DFT results

With r2SCAN shifted to the HSE06 gap, we obtain for PuGdO₄ in I4₁/amd, tetragonal a calculated excess of the optical onset over the energy gap of 0.47 eV, a direct absorption onset at α = 10 μm⁻¹ of 2.37 eV, a direct-transition absorption coefficient α(589 nm) of 3.3 per μm and an ideal solar cell efficiency for a 0.5 μm thick absorber with direct absorption only of 20.2 %.
Calculations on Sc₂S₃ in Pnma, orthorhombic with r2SCAN shifted to the HSE06 gap yield a calculated excess of the optical onset over the energy gap of 0.35 eV, a direct absorption onset at α = 10 μm⁻¹ of 3.10 eV, a direct-transition absorption coefficient α(589 nm) of 0.00 per μm and an ideal solar cell efficiency for a 0.5 μm thick absorber with direct absorption only of 7.7 %.
With r2SCAN+rVV10 shifted to the HSE06 gap, we obtain for SnSHI in C2/m, monoclinic a calculated excess of the optical onset over the energy gap of 0.26 eV, a direct absorption onset at α = 10 μm⁻¹ of 3.14 eV, a direct-transition absorption coefficient α(589 nm) of 0.00 per μm and an ideal solar cell efficiency for a 0.5 μm thick absorber with direct absorption only of 14.3 %.
Calculations on Li2PdNpO6 in R3 with r2SCAN shifted to the HSE06 gap yield a calculated excess of the optical onset over the energy gap of 0.68 eV, a direct absorption onset at α = 10 μm⁻¹ of 3.34 eV, a direct-transition absorption coefficient α(589 nm) of 0.00 per μm and an ideal solar cell efficiency for a 0.5 μm thick absorber with direct absorption only of 3.9 %.